Computed values

According to r2SCAN, C2Nb3O2 in R-3m has a unit cell volume (hexagonal axes) of 246.1 Å³, a number of formula units Z of 3 and a volume per atom of 11.72 Å³.
At the SevenNet-0 (machine-learned potential) level, AgLa4S7 in C2/m shows a unit cell volume of 603.0 Å³ and a number of formula units Z of 2.